crystal, space group, case, theory, remark, result
hexagonal antiperovskite LiBa3N(10-10) surface, -, "outermost layer Li, subsurface Ba", r2SCAN+rVV10, -, outward relaxation of surface Li atoms relative to the slab center -0.17 Å
FeS (iron monosulfide), P4/nmm, [100] axis strained uniaxially by +2%, r2SCAN, -, "near-Fermi-level density of states (DOS, window half-width ≈ 0.2 eV) 0.444 states/eV per atom; avg. Fermi velocity v_F 3.586 10⁵ m/s"
ZrTa2C3, Immm, -, r2SCAN, "metallic, and in good metals electrons carry most of the heat", Wiedemann–Franz electronic thermal conductivity at 300 K 37 W/mK; B/G ratio 1.41; speed of sound (longitudinal) 7.12 km/s; v_t 4.30 km/s; average elastic wave velocity v_m 4.76 km/s; Debye temp. 625 K; theoretical minimum κ_L 1.7 W/mK
CuMgZnF6, P42nm, -, r2SCAN, -, first-neighbor distance r(Cu–F) 1.93 Å; first-neighbor distance r(Mg–F) 1.94 Å; first-neighbor distance r(Zn–F) 1.97 Å
LaGe on H-terminated diamond(001), -, -, r2SCAN, -, interfacial energy 1.34 J/m2
TlTmS2 (thallium thulium sulfide), R-3m, -, r2SCAN+SOC, -, "thermopower S (undoped, T = 900 K) 302 μV K⁻¹"
PbMoF6, P312, -, LAK, -, maximum local spin moment 1.703 μB
Sc-Zn-In compound Sc5Zn4In, P4/mmm, -, r2SCAN, -, N(E_F) 0.63 per eV per atom
Co2RuPdCu3, Fmm2, -, PBEsol+DMFT, -, largest screened d-shell local moment in the paramagnetic phase 1.646 μB; largest instantaneous d-shell magnetic moment 1.856 μB
CdHg2TeSSe, P2_1, -, r2SCAN+D3(BJ), -, computed energy gap 0.18 eV
GaZr2(PO4)3, R-3c, hole transport, r2SCAN+SOC, "The holes are so heavy that they may hop rather than move in bands, which the calculation assumes", Seebeck coefficient α for a doping density of 1e+18/cm³ at 900 K 775 μV K⁻¹; Seebeck coefficient α for a doping density of 1e+19/cm³ at 900 K 577 μV K⁻¹; Seebeck coefficient α for a doping density of 1e+20/cm³ at 900 K 378 μV K⁻¹; Seebeck coefficient α for a doping density of 1e+21/cm³ at 900 K 173 μV K⁻¹
Tl4Ce3YS8 (thallium cerium yttrium sulfide), R-3m, -, r2SCAN+rVV10, -, electric field gradient V_zz at Y 1.82 ×10²¹ V/m²; η_Q(Y) 0.00
MgNi6Ge6, P6/mmm, -, r2SCAN, -, electric field gradient V_zz at Mg -0.65 ×10²¹ V/m²; η_Q(Mg) 0.00; modulus of the magnesium nuclear quadrupole coupling e²Qq/h 3.14 MHz; highest nuclear quadrupole resonance frequency of magnesium 0.941 MHz; electric field gradient V_zz at Ni -2.79 ×10²¹ V/m²; η_Q(Ni) 0.57
amorphous Si80Sc20 oxynitride with 22% N, -, -, r2SCAN, a learned potential made the glass, formation energy -2.558 eV atom⁻¹
ZnNbPt2, P4/mmm, -, PET-OMAD-S (machine-learned potential), -, lowest zone-centre optic mode frequency (negative when imaginary) 85.07 cm⁻¹
GaBiO4 (gallium bismuth oxide), Cmmm, "(100) surface plane, 9.9 Å thick", PBEsol+D3(BJ), doubtful: it includes the strain energy of another functional's geometry, γ_surf 1.79 J/m2